Simulation summary

r²SCAN run on Ag2 O6 Te1 Zn2 [C2/m, no. 12] finished: electron effective mass along a direction 16° from [101] = 0.40 m0, effective electron mass in the b direction = 0.46 m0, me* at 21° from a = 0.54 m0
r²SCAN run on Hf1 Nb1 Zr3 [P-1, no. 2] finished: Vzz at the Hf nucleus = 7.20 ×10²¹ V/m², ηQ(Hf) = 0.36, Hf NQCC (absolute value) = 586 MHz, max. NQR freq. (Hf) = 124 MHz, Vzz at the Nb nucleus = 4.83 ×10²¹ V/m², ηQ(Nb) = 0.76
r2SCAN+rVV10 run on Ba2 Cu1 Pd1 Sb2 [P-6m2, no. 187] finished: V/N = 29.3 Å^3/atom
r²SCAN run on Co1 In2 Mg6 [P-62m, no. 189] finished: ⟨q_Bader⟩(Mg) = 1.41 e, ⟨q_Bader⟩(Co) = -4.00 e, ⟨q_Bader⟩(In) = -2.22 e
r²SCAN run on Sc5Co4Ni [P4/mmm] finished: shear modulus G = 63.6 GPa, elastic modulus = 158 GPa, Poisson's ratio = 0.24, crystal density = 5.56 g/cc, bulk modulus (K) = 103 GPa, universal elastic anisotropy index = 0.03
r2SCAN+rVV10 with HSE06 band edges run on α-germanium(II) telluride [R3m, no. 160], Ti_Ge finished: E_ZPL (electron capture, initial charge +1) = 0.41 eV, relaxation energy E_rel (electron capture, initial charge +1) = 0.09 eV, vertical emission energy for radiative electron capture by the +1 state = 0.32 eV, full width at half maximum of the emission band at 300 K for electron capture at charge +1 = 0.16 eV
r²SCAN run on Co6 Si6 Ti1 [P6/mmm, no. 191] finished: Im ε_inter at ħω = 0.5 eV = 66, Im ε_inter at ħω = 0.75 eV = 34, Im ε_inter at ħω = 1 eV = 27, Im ε_inter at ħω = 1.25 eV = 28, Im ε_inter at ħω = 1.5 eV = 23, Im ε_inter at ħω = 2 eV = 13
SG4 run on Ta3Ir5 [Cmmm], neutral Ir vacancy (site 3 of 3), 32-atom cell finished: near-Fermi-level density of states (DOS, window half-width ≈ 0.4 eV) = 0.674 states/eV per atom